We ran r²SCAN+rVV10 on NaAgPuI₆ (P312) and found that its abs(m_spin) on Pu (SOC) is 4.14 μB.
We ran r²SCAN on TiTa₄Nb₅ (P4/mmm) and found that its abs(m_spin) on Ti (SOC) is 0.94 μB.
We ran r²SCAN on MnNi₂Ir (P4/mmm) and found that its abs(m_spin) on Mn (SOC) is 3.44 μB, its abs(m_spin) on Ni (SOC) is 0.56 μB, its abs(m_spin) on Ir (SOC) is 0.22 μB and its total spin magnetic moment with spin-orbit coupling is 4.68 μB per formula unit.
We ran r²SCAN on Mn₂TiSb (Fm3̄m) and found that its abs(m_spin) on Mn (SOC) is 3.42 μB, its abs(m_spin) on Ti (SOC) is 1.37 μB and its total spin magnetic moment with spin-orbit coupling is 5.07 μB per formula unit.
We ran r²SCAN on Sr2CuPoO6 (I4/m) and found that its abs(m_spin) on Cu (SOC) is 0.67 μB and its total spin magnetic moment with spin-orbit coupling is 1.00 μB per formula unit.
We ran r²SCAN+rVV10 on Cs₃LaPu₂S₆ (C2/m) and found that its abs(m_spin) on Pu (SOC) is 4.57 μB and its total spin magnetic moment with spin-orbit coupling is 9.71 μB per formula unit.
We ran r²SCAN+rVV10 on RbCuCrTe₂Se (P2₁/m) and found that its abs(m_spin) on Cr (SOC) is 2.94 μB, its abs(m_spin) on Te (SOC) is 0.15 μB and its total spin magnetic moment with spin-orbit coupling is 2.48 μB per formula unit.
We ran r²SCAN on Ni₂CoPdTe₆ (R3) and found that its abs(m_spin) on Co (SOC) is 0.69 μB.